Simulation summary

According to DFT (r2SCAN), Ca$_3$Ti$_2$O$_7$ (I4/mmm) has a hole mass (in the ab plane) of 2.2 m_e and a hole mass (along c) of 1.0 m_e. According to r²SCAN+rVV10, CsCu$_2$IBrCl (P2$_1$/m) has a hole mass (at 2° from c) of 1.2 m_e, a hole mass (along b) of 2.7 m_e and a hole mass (at 2° from the normal to the bc plane) of 30 m_e.